Ag2IBr (P4/mmm) by vdW-DF2 → cell volume V (4 atoms) 122.0 Å³
monoclinic SnSi2O6 (C2) by MACE-MPA-0+D3(BJ) (machine-learned potential) → cell volume V (Z = 2) 253.5 Å³
cubic Zn6TiO8 (Fm-3m) by optPBE-vdW → cell volume V 652.5 Å³, number of formula units Z 4, volume per atom 10.87 Å³
cubic V4Fe4Bi3As (P-43m) by PBEsol → cell volume V 190.7 Å³, number of atoms in the cell 12
tetragonal Zr4TaC4 (I4/m) by PBEsol → cell volume V 246.1 Å³, number of atoms in the cell 18, volume per atom 13.67 Å³
Pt2HfAl (P63/mmc) by r2SCAN → cell volume V (8 atoms) 134.9 Å³
Pt2CuLi (Fm-3m) by HSE06 → cell volume V (16 atoms) 210.2 Å³
triclinic Ag16ScAl15Se8S24 (P1) by r²SCANh → cell volume V 1420 Å³, number of atoms in the cell 64
tetragonal ZnSiBi2 (P-4m2) by r²SCAN+rVV10 → cell volume V (Z = 1) 120.4 Å³, volume per atom 30.11 Å³
tetragonal Ca4InSnGe4 (P4/m) by PBEsol → cell volume V 235.5 Å³, number of atoms in the cell 10
monoclinic TlPu3F10 (C2/m) by r2SCAN → cell volume V (56 atoms) 892.6 Å³
3R-tantalum diselenide (R3m) by optB88-vdW → cell volume V (hexagonal axes) 203.6 Å³, number of formula units Z 3, volume per atom 22.62 Å³